Simulation summary

DFT (r2SCAN) predicts that orthorhombic NiFeZr (No. 74) has an avg. Bader vol. (Zr) of 14.3 Å³, an avg. Bader vol. (Fe) of 14.0 Å³ and an avg. Bader vol. (Ni) of 14.8 Å³. r2SCAN+rVV10 gives hexagonal BiSr (No. 194) an avg. Bader vol. (Sr) of 22.7 Å³ and an avg. Bader vol. (Bi) of 55.5 Å³. DFT (r2SCAN) predicts that cubic AuAgCaSr (No. 216) has an avg. Bader vol. (Sr) of 19.3 Å³, an avg. Bader vol. (Ca) of 15.3 Å³, an avg. Bader vol. (Ag) of 33.1 Å³ and an avg. Bader vol. (Au) of 37.4 Å³. r2SCAN+rVV10 predicts that LiCuHg2Br6 (P1) has an avg. Bader vol. (Li) of 3.9 Å³, an avg. Bader vol. (Cu) of 13.8 Å³, an avg. Bader vol. (Hg) of 21.7 Å³ and an avg. Bader vol. (Br) of 33.6 Å³. r2SCAN+U gives monoclinic NpCrNa2O6 (No. 14) an avg. Bader vol. (Na) of 8.0 Å³, an avg. Bader vol. (Cr) of 7.6 Å³, an avg. Bader vol. (Np) of 13.1 Å³ and an avg. Bader vol. (O) of 13.5 Å³. DFT (r2SCAN) predicts that MgCo (Fd-3m) has an avg. Bader vol. (Mg) of 7.6 Å³ and an avg. Bader vol. (Co) of 22.9 Å³. r2SCAN+rVV10 gives monoclinic V2CrNa3Te6 (No. 12) an avg. Bader vol. (Na) of 9.9 Å³, an avg. Bader vol. (Cr) of 12.3 Å³, an avg. Bader vol. (V) of 12.5 Å³ and an avg. Bader vol. (Te) of 40.4 Å³. DFT (r2SCAN) gives hexagonal Al3IrNi2Zr3 (No. 189) an avg. Bader vol. (Zr) of 14.4 Å³, an avg. Bader vol. (Ni) of 22.5 Å³, an avg. Bader vol. (Ir) of 32.1 Å³ and an avg. Bader vol. (Al) of 9.3 Å³. DFT (r2SCAN) gives tetragonal strontium carbide (No. 139) an avg. Bader vol. (Sr) of 18.6 Å³ and an avg. Bader vol. (C) of 19.3 Å³. DFT (r2SCAN) predicts that NiPt12Zn3 (P4/mmm) has an avg. Bader vol. (Ni) of 9.9 Å³, an avg. Bader vol. (Pt) of 16.3 Å³ and an avg. Bader vol. (Zn) of 9.7 Å³. r2SCAN+rVV10 gives orthorhombic Sc2PoS2 (No. 71) an avg. Bader vol. (Sc) of 10.8 Å³, an avg. Bader vol. (Po) of 47.9 Å³ and an avg. Bader vol. (S) of 29.3 Å³. DFT (r2SCAN) gives orthorhombic Zn3Rh2Ca3 (No. 62) an avg. Bader vol. (Ca) of 15.0 Å³, an avg. Bader vol. (Rh) of 28.5 Å³ and an avg. Bader vol. (Zn) of 22.7 Å³. DFT (r2SCAN) gives orthorhombic Pt6Pd5Co (No. 71) an avg. Bader vol. (Co) of 10.0 Å³, an avg. Bader vol. (Pd) of 14.0 Å³ and an avg. Bader vol. (Pt) of 16.4 Å³. DFT (r2SCAN) gives orthorhombic HfPt2Si (No. 63) an avg. Bader vol. (Pt) of 20.2 Å³, an avg. Bader vol. (Hf) of 12.8 Å³ and an avg. Bader vol. (Si) of 10.4 Å³. r2SCAN+rVV10 predicts that monoclinic OsTl2KBr8 (No. 10) has an avg. Bader vol. (K) of 22.8 Å³, an avg. Bader vol. (Tl) of 30.0 Å³, an avg. Bader vol. (Os) of 15.2 Å³ and an avg. Bader vol. (Br) of 36.4 Å³. DFT (r2SCAN) predicts that orthorhombic BiSnAu6 (No. 25) has an avg. Bader vol. (Au) of 20.3 Å³, an avg. Bader vol. (Sn) of 19.5 Å³ and an avg. Bader vol. (Bi) of 22.1 Å³. DFT (r2SCAN) gives orthorhombic Cu2Si (No. 65) an avg. Bader vol. (Cu) of 11.1 Å³ and an avg. Bader vol. (Si) of 13.5 Å³. r2SCAN+rVV10 predicts that triclinic Mg2Ag14Te9 (No. 2) has an avg. Bader vol. (Ag) of 21.7 Å³, an avg. Bader vol. (Mg) of 7.1 Å³ and an avg. Bader vol. (Te) of 35.2 Å³. DFT (r2SCAN) gives orthorhombic Ga2Ir3Mg3 (No. 71) an avg. Bader vol. (Mg) of 5.1 Å³, an avg. Bader vol. (Ir) of 26.0 Å³ and an avg. Bader vol. (Ga) of 13.4 Å³. DFT (r2SCAN) predicts that triclinic Ag5Tl2F12 (No. 2) has an avg. Bader vol. (Tl) of 14.7 Å³, an avg. Bader vol. (Ag) of 17.7 Å³ and an avg. Bader vol. (F) of 13.6 Å³. DFT (r2SCAN) gives NbZn2Ga (P4/mmm) an avg. Bader vol. (Nb) of 15.5 Å³, an avg. Bader vol. (Zn) of 14.2 Å³ and an avg. Bader vol. (Ga) of 16.0 Å³. DFT (r2SCAN) gives tetragonal Pd2Sc5As (No. 140) an avg. Bader vol. (Sc) of 13.2 Å³, an avg. Bader vol. (Pd) of 29.1 Å³ and an avg. Bader vol. (As) of 33.1 Å³. DFT (r2SCAN) predicts that Ni2PtCu (Cmmm) has an avg. Bader vol. (Ni) of 10.6 Å³, an avg. Bader vol. (Pt) of 16.3 Å³ and an avg. Bader vol. (Cu) of 10.9 Å³. DFT (r2SCAN) predicts that hexagonal Al3NiSc2 (No. 194) has an avg. Bader vol. (Sc) of 12.2 Å³, an avg. Bader vol. (Ni) of 24.3 Å³ and an avg. Bader vol. (Al) of 17.0 Å³.